{"compound": "BaGaAlTe4", "space_group": "P4/nbm", "system": "N on Te's site", "method": "r2SCAN+rVV10 with HSE06 band edges", "remark": "further charges may be stable", "E_ZPL (electron capture, initial charge 0) [eV]": 1.20, "reorganization energy for electron capture by the q = 0 defect [eV]": 0.75, "⟨ħω⟩ (e⁻ capture, initial q = 0) [meV]": 25, "classical nonradiative multiphonon (NMP) barrier for electron capture in charge state 0 [eV]": 0.07}
{"compound": "Nb3PbS6", "space_group": "P63/mcm, No. 193", "method": "r2SCAN with spin–orbit coupling", "remark": "The undoped crystal's own electrons and holes change the coefficient by 10 μV/K or more up to 10²¹ per cm³ at 300 K, up to 10²¹ at 600 K and up to 10²¹ at 900 K, and the second set's often at heavier doping and lower temperature too. Those values hang on the overlap, and on giving electrons and holes the same relaxation time. r2SCAN can close a real gap. HSE06 gives these bands no gap", "intrinsic thermopower at 300 K with a scattering rate proportional to the density of states [μV K⁻¹]": 2, "intrinsic thermopower at 600 K with a scattering rate proportional to the density of states [μV K⁻¹]": 2}
{"compound": "Al9Ir2", "space_group": "P21/c, No. 14", "system": "V_Ir[0], μ_Ir at the Ir-rich limit", "method": "DFT-r2SCAN", "defect formation energy [eV]": 4.25}
{"compound": "GeBi2Se4 in bilayer form", "method": "r2SCAN+rVV10", "remark": "this method failed a lab check: work of separation", "work of separation W_sep [J/m^2]": 0.303}
{"compound": "Ca2LaTaN4", "space_group": "Pmn21", "method": "DFT-r2SCAN", "largest electro-optic tensor element r_ij [pm/V]": 4.88, "max. electro-optic FOM (n³r) [pm/V]": 62.3, "highest n³r normalized by the relative permittivity in the field direction [pm/V]": 3.79}
{"compound": "Ge8Se7S", "space_group": "P-1", "system": "temperature: 300, mass of: S, mass: 79.0", "method": "Boltzmann equation in r2SCAN+rVV10, with S's mass set to 79", "κ_l,avg (300 K, BTE, r2SCAN, mass of one element modified) [W/m·K]": 4.17, "phonon thermal conductivity κ_ph in the highest-κ direction at 300 K, from the Boltzmann equation with r2SCAN and a modified mass for one element [W/m·K]": 7.74, "smallest principal component of the lattice thermal conductivity tensor at 300 K from the Boltzmann transport equation with r²SCAN and a modified mass for one element [W/m·K]": 1.49, "lattice thermal conductivity anisotropy κ_max/κ_min at 300 K with one element's mass changed (BTE, r2SCAN)": 5.19, "mean phonon thermal conductivity of the isotopically pure crystal at 300 K from the Boltzmann transport equation in r2SCAN, with the mass of one element altered [W/m·K]": 4.35, "mean relative phonon linewidth at 300 K (BTE, r2SCAN, one element's mass changed) [%]": 0.90}
{"compound": "Cu23Sc6", "space_group": "Fm-3m, No. 225", "method": "DFT-r2SCAN", "volume per atom [Å3/atom]": 13.8}
{"compound": "MgPdSn", "space_group": "F-43m, No. 216", "method": "DFT-r2SCAN", "resistivity temperature coefficient α at 300 K [% per K]": 0.35, "electrical resistivity at 77 K [uOhm cm]": 1.2, "300 K resistivity of a 8 nm line along the most conductive of the three axes [uOhm cm]": 18, "300 K current-weighted mean free path of conduction electrons [nm]": 14, "τ_Drude (300 K) [fs]": 13, "electronic thermal conductivity from the Wiedemann–Franz law at 300 K [W/m·K]": 110}